Q: What does r²SCAN give for Y<sub>6</sub>FeBi<sub>2</sub> (space group P-62m)?
A: The unit cell volume is 256.4 Å³ and the number of formula units Z is 1.